When Cu₅Pd₂Rh in I4/mmm, tetragonal is calculated with DFT (r2SCAN), the bare intraband plasma frequency ħω_p is 4.34 eV, the lowest principal unscreened plasma frequency is 4.23 eV, the plasmonic figure of merit −ε′/ε″ at 633 nm is 0.45, the solar absorptance at zero transmittance is 34 %, the visible transmittance T_vis at a film thickness of 10 nm is 23 % and the bandwidth of hyperbolic dispersion is 0.00 eV.